Calculated properties

| crystal | symmetry | functional | result |
|---|---|---|---|
| Co2Fe6O20P3V | P1 | r²SCAN+U | unit cell volume (Z = 1) 362.9 Å³; volume per atom 11.34 Å³ |
| caesium bismuth telluride (CsBi4Te6) | C2/m | rVV10 | unit cell volume (88 atoms) 3406 Å³ |
| Ca2La4N6Ni3 | Immm | r²SCAN | cell volume (Z = 2) 497.4 Å³; volume per atom 16.58 Å³ |
| ordered GeTe0.25Se0.75 | R3m | GGA-PBEsol | conventional cell volume (hexagonal axes) 551.7 Å³; number of atoms in the cell 24 |
| SSeTeZn3 | Cm | Stillinger-Weber (force field) | cell volume V (Z = 2) 285.1 Å³ |
| Fr2Na2TeSe | Imma | PET-MAD-S 1.6 (machine-learned potential) | volume of the conventional unit cell 914.0 Å³; number of atoms in the cell 24 |
| Br6KMgSb | P312 | OFR2 | cell volume 298.5 Å³; number of atoms in the cell 9; volume per atom 33.17 Å³ |
| AuCd2InS4 | I-42m | r²SCAN | volume of the conventional unit cell (16 atoms) 396.2 Å³; volume per atom 24.76 Å³ |